DFT results

[r²SCAN] trigonal CsEuS2O8 (space group P-3, No. 147): conduction-band effective mass = 13.00 m₀
[r²SCAN] Li2MnCl4 (space group I-4) (remark: doubtful): conduction-band effective mass = 7.66 m₀
[r²SCAN] tetragonal PrSeCl (space group P4/nmm, No. 129) (remark: doubtful): conduction-band effective mass = 3.66 m₀
[DFT-LDA] tetragonal GaInLi2Se4 (space group I-42m, No. 121): conduction-band effective mass = 0.10 m₀
[r²SCAN+rVV10] monoclinic C13H11ClO3 (space group P21, No. 4): conduction-band effective mass = 4.70 m₀
[r²SCAN+U] monoclinic VTl2KF6 (space group P21/c, No. 14): conduction-band effective mass = 44.00 m₀
[r²SCAN+rVV10] orthorhombic AlKO2, -0.8% biaxial strain in the (001) plane: conduction-band effective mass = 0.43 m₀
[r²SCAN+rVV10] monoclinic C2H12Br4HgN6 (space group C2/c, No. 15): conduction-band effective mass = 1.00 m₀
[r²SCAN+U] monoclinic Co2Ca3Si4O14 (space group C2/c, No. 15): conduction-band effective mass = 4.70 m₀
[r²SCAN] orthorhombic CdBiS2Cl (space group Pnma, No. 62): conduction-band effective mass = 0.42 m₀
[r²SCAN+rVV10] orthorhombic InAsS3 (space group Cmc21, No. 36): conduction-band effective mass = 0.42 m₀
[DFT-LDA] orthorhombic NbAlO4 (space group Cmmm, No. 65): conduction-band effective mass = 0.85 m₀
[r²SCAN] monoclinic Sc2MnRb2S6 (space group C2/m, No. 12): conduction-band effective mass = 3.80 m₀
[r²SCAN] tetragonal Mg5S4Te (space group I-4m2, No. 119): conduction-band effective mass = 0.31 m₀
[r²SCAN+rVV10] FrCrP2S7 (space group C2): conduction-band effective mass = 5.80 m₀
[r²SCAN] tetragonal WK4O5 (space group I4, No. 79), +1% biaxial strain in the (110) plane: conduction-band effective mass = 0.76 m₀
[GGA-PBEsol] tetragonal Li4Rb3KTe4 (space group I4mm, No. 107), -0.5% biaxial strain in the (001) plane: conduction-band effective mass = 0.23 m₀
[r²SCAN] tetragonal AlGaPSb (space group P-4m2, No. 115): conduction-band effective mass = 0.15 m₀
[r²SCAN+rVV10] rhombohedral AlGa4Sb5 (space group R3m, No. 160): conduction-band effective mass = 0.05 m₀
[r²SCAN+rVV10] K2GeSeS2 (space group C2/m): conduction-band effective mass = 0.96 m₀
[r²SCAN] NaCu2AmF8 (space group I422): conduction-band effective mass = 4.60 m₀
[r²SCAN+rVV10] GaNpBr4 (space group Imma): conduction-band effective mass = 23.00 m₀
[MS-PBEl] triclinic Li2HPSe4 (space group P1, No. 1): conduction-band effective mass = 1.27 m₀
[GGA-PBEsol] rhombohedral RhLiSe2 (space group R3m, No. 160): conduction-band effective mass = 0.48 m₀
[WC] Ruddlesden-Popper TiSr2O4 (space group I4/mmm, No. 139), +4.5% uniaxial strain along [110] (remark: doubtful): conduction-band effective mass = 0.62 m₀
[r²SCAN+rVV10] monoclinic Ba6Te3SeS2 (space group C2/m, No. 12): conduction-band effective mass = 0.41 m₀
[r²SCAN] trigonal MoPuPaO6 (space group P-31c, No. 163): conduction-band effective mass = 3.50 m₀
[r²SCAN] monoclinic CoSbP (space group P21/c, No. 14): conduction-band effective mass = 0.94 m₀
[r²SCAN] tetragonal SnPbPd2Sc2Li2 (space group P-4m2, No. 115): conduction-band effective mass = 0.87 m₀
[r²SCAN] monoclinic Ga2LiSbO6 (space group C2/c, No. 15): conduction-band effective mass = 0.34 m₀
[MS2] tetragonal Zr2GeSiO8 (space group I-4, No. 82) (remark: doubtful): conduction-band effective mass = 1.93 m₀
[r²SCAN+rVV10] NiTeSe2 (space group P21): conduction-band effective mass = 0.50 m₀